Simulation summary

| Compound | Symmetry | Theory | Remark | Result |
|---|---|---|---|---|
| PdAu5Ag4 | No. 65 | EAM (force field) | - | G_Hill 34.08 GPa; E_VRH 94.65 GPa; ν (Hill average) 0.389; polycrystalline longitudinal sound velocity 3.506 km/s; speed of sound (shear waves, polycrystal) 1.496 km/s; elastic Debye temperature θD 197.3 K |
| Ti4CuC2Sb | P-6m2 | PET-OMat-S (machine-learned potential) | doubtful: the cell is unstable against strain in DFT | G_Hill 57.79 GPa; E_VRH 151.3 GPa; C11 228.6 GPa; C12 94.96 GPa; C13 89.16 GPa; C33 189.1 GPa |
| silver antimony selenide | No. 166 | r2SCAN meta-GGA | - | G_Hill 21.64 GPa; E_VRH 58.38 GPa; C11 105.4 GPa; C12 48.15 GPa; C13 50.23 GPa; C33 78.27 GPa |
| V2MoSi | No. 40 | DFT (PBEsol) | - | G_Hill 130.1 GPa; E_VRH 328.8 GPa; ν (Hill average) 0.263; polycrystalline longitudinal sound velocity 7.530 km/s; speed of sound (shear waves, polycrystal) 4.269 km/s; elastic Debye temperature θD 599.0 K |
| InGa3AlSb5 | No. 44 | DFT (PBEsol) | - | G_Hill 27.64 GPa; E_VRH 69.93 GPa; ν (Hill average) 0.265; empirically estimated Vickers hardness 4.173 GPa; polycrystalline longitudinal sound velocity 4.024 km/s; speed of sound (shear waves, polycrystal) 2.275 km/s |
| MnHfF6 | No. 148 | DFT (PBEsol) | - | G_Hill 19.48 GPa; E_VRH 41.45 GPa; C11 39.38 GPa; C12 -10.31 GPa; C13 12.73 GPa; C33 46.29 GPa |
| Ti2AuC | R-3m | MACE-MPA-0 (machine-learned potential) | - | G_Hill 59.72 GPa; E_VRH 156.9 GPa; C11 224.8 GPa; C12 89.76 GPa; C13 98.82 GPa; C33 240.9 GPa |
| BaAu2HfS4 | No. 23 | PET-OMAD-S (machine-learned potential) | - | G_Hill 10.07 GPa; E_VRH 27.68 GPa; ν (Hill average) 0.374; polycrystalline longitudinal sound velocity 2.662 km/s; speed of sound (shear waves, polycrystal) 1.194 km/s; elastic Debye temperature θD 137.8 K |